First-principles data

compound	symmetry	system	functional	result	lab value
LuGa₂	Imma	-	r2SCAN	energy above hull 0.0 meV/atom; cohesive energy 3.97 eV/atom; states at Fermi level 0.43 per eV per atom; unenhanced Sommerfeld coefficient 3.03 mJ/(mol K²); density 9.18 g/cm³	-
CuNi₅Se₈	F4̄3m	-	r2SCAN	energy above hull 4 meV/atom; cohesive energy 3.73 eV/atom; states at Fermi level 0.51 per eV per atom; unenhanced Sommerfeld coefficient 16.8 mJ/(mol K²); density 6.53 g/cm³	-
1T-Nb₂CS₂	-	at 1.5 GPa	PBEsol+DMFT	electronic heat capacity coefficient γ 3.205 mJ/(mol K²)	-
wurtzite magnesium telluride (MgTe)	-	-	PET-OMAD-S (machine-learned potential)	lowest optical phonon at the zone centre (negative if imaginary) 35.43 cm⁻¹; mean linear thermal expansion coefficient at 300 K 1.048 10⁻⁶/K; thermal expansion coefficient across the c axis at 300 K 0.919 10⁻⁶/K; thermal expansion coefficient along the c axis at 300 K 1.306 10⁻⁶/K; mean Grüneisen parameter at 300 K 0.097; heat capacity at constant pressure at 300 K 47.00 J/(mol K)	-
In₂NbVO₈	P2	-	r2SCAN	mean linear thermal expansion coefficient at 300 K 5.112 10⁻⁶/K; mean Grüneisen parameter at 300 K 1.016; heat capacity at constant pressure at 300 K 225.6 J/(mol K); entropy at 298.15 K 220.1 J/(mol K)	-
PdPt₉Al₂	P4/mmm	-	r2SCAN	energy above hull 15 meV/atom; cohesive energy 5.69 eV/atom; states at Fermi level 0.85 per eV per atom; unenhanced Sommerfeld coefficient 24.1 mJ/(mol K²); density 17.82 g/cm³; formation energy with spin-orbit coupling -0.468 eV/atom	-
zircon-type scandium vanadate (ScVO4)	I4₁/amd	-	PET-OMAD-S (machine-learned potential)	mean linear thermal expansion coefficient at 300 K 5.708 10⁻⁶/K; mean Grüneisen parameter at 300 K 0.982; heat capacity at constant pressure at 300 K 111.60 J/(mol K); entropy at 298.15 K 112.20 J/(mol K)	linear thermal expansion coefficient 4.05 10⁻⁶/K (zircon, along a, 293 to 1473 K, high-temperature XRD)
NiScS₂	P3m1	-	r2SCAN	energy above hull 80 meV/atom; cohesive energy 5.08 eV/atom; states at Fermi level 0.54 per eV per atom; unenhanced Sommerfeld coefficient 5.12 mJ/(mol K²); density 4.06 g/cm³	-
Ca₃Pt₄Ga₂	C2/m	-	r2SCAN	energy above hull 64 meV/atom; cohesive energy 4.82 eV/atom; states at Fermi level 0.40 per eV per atom; unenhanced Sommerfeld coefficient 8.55 mJ/(mol K²); density 9.16 g/cm³; formation energy with spin-orbit coupling -0.939 eV/atom	-
PmGd₂N₃	P3̄m1	-	r2SCAN	energy above hull 5 meV/atom; states at Fermi level 0.02 per eV per atom; unenhanced Sommerfeld coefficient 0.30 mJ/(mol K²); density 8.79 g/cm³; net moment without the 4f moments of Pm 14 μB per formula unit	-
Pd₄InSn₁₂	Im3̄	-	r2SCAN	energy above hull 98 meV/atom; cohesive energy 3.57 eV/atom; states at Fermi level 0.38 per eV per atom; unenhanced Sommerfeld coefficient 15.1 mJ/(mol K²); density 7.64 g/cm³; formation energy with spin-orbit coupling -0.156 eV/atom	-
La₃RuTe₂	I4/mmm	-	r²SCAN+rVV10	energy above hull 47 meV/atom; cohesive energy 5.33 eV/atom; states at Fermi level 0.44 per eV per atom; unenhanced Sommerfeld coefficient 6.18 mJ/(mol K²); density 6.76 g/cm³; formation energy with spin-orbit coupling -1.261 eV/atom	-
CuFeSe2	P-42m	-	r2SCAN	vibrational entropy (50 K) 19.6 J/(mol K); vibrational entropy (100 K) 54.4 J/(mol K); vibrational entropy (200 K) 109.2 J/(mol K); vibrational entropy (298 K) 146.0 J/(mol K); vibrational entropy (600 K) 213.6 J/(mol K); vibrational entropy (1000 K) 264.4 J/(mol K)	-
Pd₂AuGaO₅	P2₁/m	-	PET-MAD, harmonic, on a structure that the potential relaxed and DFT didn't	ratio of the lowest phonon gap's upper edge to its lower (1 if there is no gap) by a learned potential 1.06; zero-point energy by a learned potential 66.8 meV per atom; vibrational entropy at 298 K by a learned potential 181.8 J/(mol K)	-
Ca₂Ga₂S₅	Pbca	-	r²SCAN, harmonic	ratio of the lowest phonon gap's upper edge to its lower (1 if there is no gap) by r2SCAN 1.06; zero-point energy by r2SCAN 38.7 meV per atom; vibrational entropy at 298 K by r2SCAN 268.2 J/(mol K)	-
Heusler NbCo₂Al	-	-	PBEsol+DMFT	electronic heat capacity coefficient γ 25.520 mJ/(mol K²)	-